Calculated properties

| Crystal | Symmetry | Case | Theory | Remark | Result |
|---|---|---|---|---|---|
| CdSe | P63mc | Ni on Cd's site, site 2a at 0 0 0 | r2SCAN+rVV10 with HSE06 band edges | - | transition level above valence band (+1/0) 0.19 eV; transition level below conduction band (+1/0) 1.37 eV |
| NaAu(IO3)4 | P1 | interstitial H | HSE | - | transition level above valence band (+1/0) 2.62 eV; transition level below conduction band (+1/0) 0.97 eV; transition level above valence band (0/-1) 3.13 eV; transition level below conduction band (0/-1) 0.46 eV |
| Rb₂Te₃ | Pnma | bromine dopant on a tellurium site (Br_Te), Wyckoff position 4c at (0.01, 0.25, 0.7) | r2SCAN+rVV10 with HSE06 band edges | - | transition level above valence band (+1/0) 0.58 eV; transition level below conduction band (+1/0) 0.80 eV; transition level above valence band (0/-1) 0.64 eV; transition level below conduction band (0/-1) 0.75 eV |
| Y₃ONS₂ | C2/m | carbon dopant on an oxygen site (C_O) | HSE | further charges may be stable | transition level above valence band (+4/+3) 1.18 eV; transition level below conduction band (+4/+3) 2.05 eV; transition level above valence band (+3/-1) 2.10 eV; transition level below conduction band (+3/-1) 1.14 eV; transition level above valence band (-1/-2) 2.63 eV; transition level below conduction band (-1/-2) 0.61 eV |
| Mg₂CdZnS₄ | I4̄2m | cadmium-site vacancy (V_Cd) | HSE | further charges may be stable | transition level above valence band (+2/0) 1.02 eV; transition level below conduction band (+2/0) 2.43 eV; transition level above valence band (0/-2) 1.46 eV; transition level below conduction band (0/-2) 2.00 eV |
| MgO | - | oxygen-site vacancy paired with a nitrogen dopant on an oxygen site (V_O–N_O) | r²SCAN | - | transition level above valence band (+2/+1) 0.81 eV; transition level above valence band (+1/0) 2.37 eV; transition level above valence band (0/-1) 3.66 eV |
| Ba₂Ca(BO₃)₂ | C2/m | oxygen-site vacancy (V_O), Wyckoff position 8j (0.02, 0.28, 0.27) | HSE | - | transition level above valence band (+2/+1) 2.86 eV; transition level below conduction band (+2/+1) 3.04 eV; transition level above valence band (+1/0) 3.35 eV; transition level below conduction band (+1/0) 2.55 eV; transition level above valence band (0/-1) 5.57 eV; transition level below conduction band (0/-1) 0.32 eV |
| m-HfO₂ | - | lutetium dopant on a hafnium site paired with a barium dopant on a hafnium site (Lu_Hf–Ba_Hf) | PBE0 | the host may rearrange around Ba_Hf–Lu_Hf(0); the host may rearrange around Ba_Hf–Lu_Hf(-1) | transition level above valence band (0/-1) 1.22 eV |
| CsSi(P₂O₇)F | P2₁ | arsenic dopant on a silicon site (As_Si) | HSE | - | transition level above valence band (+1/-1) 3.31 eV; transition level below conduction band (+1/-1) 3.96 eV; transition level above valence band (-1/-2) 6.35 eV; transition level below conduction band (-1/-2) 0.92 eV |
| Ag2GaBO4 | I-4 | Co on Ga's site | DD-RSH-CAM | - | transition level above valence band (0/-1) 2.40 eV; transition level below conduction band (0/-1) 0.81 eV |
| CaZn3O4 | Cm | interstitial Zn | DD-RSH-CAM | further charges may be stable | transition level above valence band (+2/+1) 4.34 eV; transition level below conduction band (+2/+1) 0.17 eV; transition level above valence band (+1/0) 4.47 eV; transition level below conduction band (+1/0) 0.04 eV |
| AlN | - | zinc dopant on an aluminum site paired with a hafnium dopant on an aluminum site (Zn_Al–Hf_Al) | HSE | at or just beyond a band edge in HSE06 | transition level above valence band (-1/-2) 5.95 eV; transition level below conduction band (-1/-2) -0.35 eV |